At the r²SCAN+rVV10 with HSE06 band edges level, the Ag vacancy (V$_{Ag}$) in barium silver tin selenide BaAg$_2$SnSe$_4$ (I222) (at the chemical potential limit most favorable to the defect) shows a formation energy at the VBM for charge state 0 of -0.03 eV and a formation energy at the VBM for charge state -1 of 0.00 eV.